DFT results

At the HSE06 + spin-orbit coupling level, holes in C4H8Li2O8 (space group P-1, no. 2) shows a thermopower at 600 K for a doping level of 1e+18 cm⁻³ of 767 uV/K, a thermopower at 600 K for a doping level of 1e+19 cm⁻³ of 569 uV/K, a thermopower at 600 K for a doping level of 1e+20 cm⁻³ of 370 uV/K and a thermopower at 600 K for a doping level of 1e+21 cm⁻³ of 161 uV/K.
At the r2SCAN + spin-orbit coupling level, conduction electrons in Na2P2S6 (space group P2_1/m, no. 11) shows a thermopower at 600 K for a doping level of 1e+18 cm⁻³ of -715 uV/K, a thermopower at 600 K for a doping level of 1e+19 cm⁻³ of -516 uV/K, a thermopower at 600 K for a doping level of 1e+20 cm⁻³ of -318 uV/K and a thermopower at 600 K for a doping level of 1e+21 cm⁻³ of -125 uV/K.
At the r2SCAN + spin-orbit coupling level, conduction electrons in SnGe3S4 (space group Pm, no. 6) (remark: The undoped crystal's own electrons and holes change the coefficient by 10 μV/K or more up to 10¹⁸ per cm³ at 900 K, and the second set's often at heavier doping and lower temperature too. Those values hang on the gap, and on giving electrons and holes the same relaxation time. r2SCAN usually makes a gap too narrow. HSE06 gives these bands a gap of 1.45 eV) shows a thermopower at 600 K for a doping level of 1e+18 cm⁻³ of -628 uV/K, a thermopower at 600 K for a doping level of 1e+19 cm⁻³ of -430 uV/K, a thermopower at 600 K for a doping level of 1e+20 cm⁻³ of -239 uV/K and a thermopower at 600 K for a doping level of 1e+21 cm⁻³ of -88 uV/K.
According to r2SCAN + spin-orbit coupling, conduction electrons in Mg4Se3S (space group Pmn2_1, no. 31) has a thermopower at 600 K for a doping level of 1e+18 cm⁻³ of -397 uV/K, a thermopower at 600 K for a doping level of 1e+19 cm⁻³ of -207 uV/K and a thermopower at 600 K for a doping level of 1e+20 cm⁻³ of -67 uV/K.
At the r2SCAN + spin-orbit coupling level, holes in SrIn2P2 (space group R-3m, no. 166) (remark: The undoped crystal's own electrons and holes change the coefficient by 10 μV/K or more up to 10¹⁸ per cm³ at 900 K, and the second set's often at heavier doping and lower temperature too. Those values hang on the gap, and on giving electrons and holes the same relaxation time. r2SCAN usually makes a gap too narrow. HSE06 gives these bands a gap of 0.95 eV) shows a thermopower at 600 K for a doping level of 1e+18 cm⁻³ of 426 uV/K, a thermopower at 600 K for a doping level of 1e+19 cm⁻³ of 236 uV/K and a thermopower at 600 K for a doping level of 1e+20 cm⁻³ of 88 uV/K.
At the r2SCAN + spin-orbit coupling level, conduction electrons in cuprite-type Ag2O (remark: The undoped crystal's own electrons and holes change the coefficient by 10 μV/K or more up to 10¹⁹ per cm³ at 300 K, up to 10¹⁹ at 600 K and up to 10²⁰ at 900 K, and the second set's often at heavier doping and lower temperature too. Those values hang on the gap, and on giving electrons and holes the same relaxation time. r2SCAN usually makes a gap too narrow. HSE06 gives these bands a gap of 0.99 eV) shows a thermopower at 600 K for a doping level of 1e+18 cm⁻³ of -79 uV/K, a thermopower at 600 K for a doping level of 1e+19 cm⁻³ of -131 uV/K and a thermopower at 600 K for a doping level of 1e+20 cm⁻³ of -127 uV/K.
According to r2SCAN + spin-orbit coupling, holes in La2MgPtO6 (space group R-3, no. 148) has a thermopower at 600 K for a doping level of 1e+18 cm⁻³ of 789 uV/K, a thermopower at 600 K for a doping level of 1e+19 cm⁻³ of 590 uV/K, a thermopower at 600 K for a doping level of 1e+20 cm⁻³ of 392 uV/K and a thermopower at 600 K for a doping level of 1e+21 cm⁻³ of 195 uV/K.
At the HSE level, conduction electrons in TbAgPb (space group P6_3mc, no. 186) shows a thermopower at 600 K for a doping level of 1e+18 cm⁻³ of -22 uV/K, a thermopower at 600 K for a doping level of 1e+19 cm⁻³ of -22 uV/K, a thermopower at 600 K for a doping level of 1e+20 cm⁻³ of -23 uV/K and a thermopower at 600 K for a doping level of 1e+21 cm⁻³ of -24 uV/K.